At the DFT-r2SCAN level, a (110) slab of intermetallic Ca₅Ag₄Zn (P4/mmm, no. 123) (Ca₅Ag₄Zn termination above Ca₅Ag₄Zn) shows a directionally averaged tensile surface stress of 0.5 N/m.

At the DFT-r2SCAN level, the (011) surface of LiB13C2 (Imma) (ending in Li over 2 B) shows a directionally averaged tensile surface stress of -0.6 N/m.

According to DFT-r2SCAN, the (001) surface of Ba2LaCo2TaO8 (P4/mmm) (ending in half a plane of La over 2 O) (remark: The ionisation energy lies outside the usual range, so it may be wrong) has a directionally averaged tensile surface stress of -0.4 N/m.

At the DFT-r2SCAN level, a (001) slab of TaMoC (tantalum molybdenum carbide) (P4/nmm, no. 129) (TaC termination above Mo) shows a directionally averaged tensile surface stress of 7.1 N/m.

According to r2SCAN+rVV10, a (10-14) slab of TlDyTe₂ (thallium dysprosium telluride) (R-3m, no. 166) (Te termination above TlDy) (remark: 4f levels left out) has a directionally averaged tensile surface stress of 0.3 N/m.

At the DFT-r2SCAN level, a (001) slab of Li₃RhH₆ (lithium rhodium hydride) (Pnma, no. 62) (H termination above half a plane of Li and 2 H) shows a directionally averaged tensile surface stress of 0.3 N/m.

According to DFT-r2SCAN, a (001) slab of scheelite-type KReO₄ (2 O termination above KRe) has a directionally averaged tensile surface stress of 0.3 N/m.

According to DFT-r2SCAN, the (10-1) surface of Zr6C3N2 (C2/m) (ending in Zr over Zr4C3N2) has a directionally averaged tensile surface stress of 3.0 N/m.

At the DFT-r2SCAN level, a (011) slab of intermetallic Mg₂Cu (Fddd, no. 70) (Mg termination above Cu) shows a directionally averaged tensile surface stress of 1.0 N/m.

At the DFT-r2SCAN level, a (111) slab of intermetallic La₃Ga (Pm-3m, no. 221) (La₃Ga termination above La₃Ga) shows a directionally averaged tensile surface stress of 0.6 N/m.

According to DFT-r2SCAN, a (001) slab of intermetallic Mg₄Pt₃Au (P4/mmm, no. 123) (half a plane of Au termination above Mg) has a directionally averaged tensile surface stress of 1.1 N/m.

According to DFT-r2SCAN, a (001) slab of La₂Rh₅B₄ (lanthanum rhodium boride) (Fmmm, no. 69) (half a plane of Rh termination above La) has a directionally averaged tensile surface stress of 4.6 N/m.

At the DFT-r2SCAN level, the (01-12) surface of Ba3CdTa2O9 (P-3m1) (ending in half a plane of O over BaTa) shows a directionally averaged tensile surface stress of 0.6 N/m.

At the DFT-r2SCAN level, a (10-11) slab of CaSc₂S₃ (calcium scandium sulfide) (P-3m1, no. 164) (half a plane of Ca termination above S) shows a directionally averaged tensile surface stress of 0.8 N/m.

According to DFT-r2SCAN, the (110) surface of YbNi4Cd (F-43m) (ending in half a plane of Ni over YbNi2Cd) has a directionally averaged tensile surface stress of 1.0 N/m.

According to r2SCAN+rVV10, a (001) slab of K₃NbS₄ (potassium niobium sulfide) (Pnma, no. 62) (S termination above 2 K) has a directionally averaged tensile surface stress of 0.5 N/m.

According to DFT-r2SCAN, the (0001) surface of rhombohedral K2Sn2O3 (R-3m) (ending in half a plane of K over Sn) has a directionally averaged tensile surface stress of 0.2 N/m.

At the r2SCAN+rVV10 level, the (10-10) surface of Sn3Te2Se (P-3m1) (ending in half a plane of SnSe over SnTe) shows a directionally averaged tensile surface stress of 0.1 N/m.

According to DFT-r2SCAN, a (001) slab of β-CuNb₂O₆ (O termination above O and O) has a directionally averaged tensile surface stress of 1.6 N/m.

At the DFT-r2SCAN level, a (100) slab of lautite (CuAsS) (Pnma, no. 62) (CuS termination above As) shows a directionally averaged tensile surface stress of -0.5 N/m.